With HSE06, we obtain for the point defect Ge_{Sb} (site 2 of 4) in a sheet of In2Sb4Se4Te5 (1/8 substitution) (remark: doubtful: the cells may differ in a second way, such as a distortion that only some of them made, so their differences needn't come from the stated change) a calculated largest eigenvalue gap in the neighborhood of the Fermi level of 0.808 eV.

With HSE06, we obtain for the point defect Ge_{Ga} in InGaB2As4 [P1, triclinic] (1/4 substitution) a calculated largest eigenvalue gap in the neighborhood of the Fermi level of 0.236 eV and a calculated E_gap (HOMO-LUMO) of 0.000 eV.

With mBEEF, we obtain for Y substituting for Ba in BaCrS2 [P4/nmm] (1 in 8) a calculated largest eigenvalue gap in the neighborhood of the Fermi level of 0.473 eV and a calculated E_gap (HOMO-LUMO) of 0.000 eV.

Calculations on the point defect V_{Sc}^0 (site 3 of 3) in YSc6InN8 [P4/mmm, tetragonal] (32 atoms per supercell) with HSE06 (remark: doubtful) yield a calculated largest eigenvalue gap in the neighborhood of the Fermi level of 0.805 eV and a net spin magnetic moment per cell of 3 μB.

With HSE06, we obtain for the point defect Sb_{Te} in MgCdSTe [Pmm2, orthorhombic] (1/8 substitution) (remark: doubtful) a calculated largest eigenvalue gap in the neighborhood of the Fermi level of 0.817 eV.

Calculations on the point defect V_{Sn}^0 (site 2 of 2) in CaSn3Se4 [Cmmm, orthorhombic] (32 atoms per supercell) with r2SCAN yield a calculated largest eigenvalue gap in the neighborhood of the Fermi level of 0.303 eV and a calculated E_gap (HOMO-LUMO) of 0.000 eV.

Calculations on Cu substituting for Mg in MgCd2HgS4 [I-42m] (1 in 4) with PBEsol (remark: doubtful) yield a calculated largest eigenvalue gap in the neighborhood of the Fermi level of 0.699 eV.

With HSE06, we obtain for the point defect Sb_{Cu} in NaTl3Cu4Te2O12 [C2/m, monoclinic] (1/8 substitution) (remark: not the ground state) a calculated largest eigenvalue gap in the neighborhood of the Fermi level of 1.700 eV, a calculated E_gap (HOMO-LUMO) of 0.026 eV, a net spin magnetic moment per cell of 6 μB and a largest atomic spin magnetic moment of 0.722 μB.

With HSE06, we obtain for Cd4SSe2Te [Amm2] a calculated largest eigenvalue gap in the neighborhood of the Fermi level of 1.046 eV and a calculated E_gap (HOMO-LUMO) of 1.046 eV.

Calculations on Re2SSe3 [P-1] with RS-DDH yield a calculated largest eigenvalue gap in the neighborhood of the Fermi level of 1.500 eV and a calculated E_gap (HOMO-LUMO) of 1.500 eV.